Simulation summary

LaAu₂Al₃ [#191] by r2SCAN => magnetic moment 0.00 μB/atom
Y₂Hf₂O₅S₂ [#139] by r2SCAN => electric field gradient V_zz at S -0.68 ×10²¹ V/m², EFG asymmetry parameter η at the S site 0.00, unsigned quadrupole coupling constant (QCC) of S 1.14 MHz, highest S NQR frequency 0.569 MHz
BeHg₃S₂Se₂ [#42], -2% biaxial strain in the (001) plane by SevenNet-0+D3(BJ) (machine-learned potential) => E_strain 3.111 meV per atom, average of the two in-plane principal stresses (tension taken as positive) -1.072 GPa
ScAuO₂ [#194], +0.5% biaxial strain in the (0001) plane by PET-OMat-S (machine-learned potential) => volume 14.3 Å^3/atom
GeVO₄(110) slab [#65], O-terminated, with V beneath, from the bulk band edges by r²SCAN+U => CBM depth below vacuum 5.50 eV
Ta2NiRu [I4/mmm] by r2SCAN => Ta–Ni nearest-neighbor distance 2.72 Å, Ta–Ru nearest-neighbor distance 2.72 Å
YIn₄I₇ [#12] by r²SCAN+rVV10 => theoretical band-gap energy 1.99 eV
Rh₂CuAl₈ [#12] by r2SCAN => incompressibility 130 GPa
rutile niobium(IV) oxide [#136] by MACE-MPA-0 (machine-learned potential) (remark: without LO-TO splitting) => highest-frequency Γ mode without LO–TO splitting 534 cm-1
Pd2Ge [Pnma] by r2SCAN => N(E_F) 0.19 per eV per atom
La₂CrO₂Se₂ [#2], at 300 K by r2SCAN => lattice thermal conductivity κ_L 3.4 W m-1 K-1, lattice contribution to thermal conductivity in the isotopically pure limit 3.4 W m-1 K-1, phonon thermal conductivity for a grain size of 100 nm 2.5 W m-1 K-1, lattice component of thermal diffusivity 1.8 mm²/s, volumetric specific heat at constant volume 1.85 MJ/(m³ K), heat-capacity-weighted relative anharmonic linewidth (% of phonon frequency) 2.0
Fe2ScSnO6 [P1] by r²SCAN+U and HSE06 => low-frequency dielectric constant 15.8
SrAu₂S₄ [#88], at 600 K by r2SCAN => upper cut-off frequency enclosing 50% of the integrated spectral thermal conductivity κ(ω) 34 cm-1, upper cut-off frequency enclosing 90% of the integrated spectral thermal conductivity κ(ω) 69 cm-1
TlIn4I5 [Immm], neutral I vacancy (site 1 of 3), 30-atom cell, from the pure elements by vdW-DF-C09 (remark: doubtful: it includes the strain energy of another functional's geometry) => ΔE_f 3.38 eV
Sr2FeGeO6 [Fm-3m] by r2SCAN => mean combined spin moment of each Fe atom and the polarization it induces 3.99 μ_B
SrLaAuSTe2 [Cmcm], (010) surface, 7.2 Å film by PBEsol+D3(BJ) => valence band maximum below the vacuum level 3.92 eV
ScInGa₂O₆ [#44] by HSE06 => formation enthalpy -2.31 eV/atom
LiCd2CrF8 [Cmmm] by r²SCAN+U => Cr magnetic moment 2.42 μ_B
Ag2ZnSnS4 [I-4], Sn on Zn's site, in the growth that favours it most by r²SCAN with HSE06 band edges (remark: further charges may be stable) => energy of defect formation with the Fermi level at the gap centre 0.76 eV
NiRh₄Zn₂Sn [#123] by r2SCAN => theoretical band-gap energy 0.00 eV
Sr3Co2TaO9 [C2] by r²SCAN+U => unsigned quadrupole coupling constant (QCC) of Ta 235 MHz, highest Ta NQR frequency 46.3 MHz
Ti₂AuC [#63] by r2SCAN => N(E_F) including spin-orbit coupling 0.67 per eV per atom
K₅Pb₃As₃ [#62] by r²SCAN+rVV10 => volume 34.9 Å^3/atom
PdV₂F₁₂ [#2] by r²SCAN+U+rVV10 => sliding energy barrier 7.13 meV Å⁻²
MgPaUO₆ [#163] by r2SCAN => formation enthalpy -3.50 eV/atom
CaMgPb [#62] by r2SCAN => ⟨q_Bader⟩(Ca) 1.36 e, ⟨q_Bader⟩(Mg) 1.40 e, ⟨q_Bader⟩(Pb) -2.76 e
Mg₇SBr₁₂ [#148] by r²SCAN+rVV10 => E_above_hull 42 meV per atom, cohesive energy per atom 3.35 eV/atom, crystal density 3.81 g/cm³
zircon-type lutetium vanadate [#141], H incorporated on the O sublattice (H(O)), 1 in 24 by PBEsol => total spin moment per cell 0.926 μ_B, maximum local spin moment 0.570 μ_B
TlGeSbBr6 [P312], neutral Li interstitial, 27-atom cell, from the pure elements by r²SCAN+D3(BJ) => ΔE_f -0.88 eV
Sc2Pd6Pt [Fmmm] by r2SCAN => ρλ figure of merit along the worst transport axis 16.4 ×10⁻¹⁶ Ω m²
NiPdPb₃ [#62] by PBEsol => incompressibility 83 GPa
Ti6RhSn2 [P-62m] by r2SCAN => imaginary dielectric function ε_2 (interband only) at 0.5 eV 47, imaginary dielectric function ε_2 (interband only) at 0.75 eV 34, imaginary dielectric function ε_2 (interband only) at 1 eV 30, imaginary dielectric function ε_2 (interband only) at 1.25 eV 31, imaginary dielectric function ε_2 (interband only) at 1.5 eV 27, imaginary dielectric function ε_2 (interband only) at 2 eV 18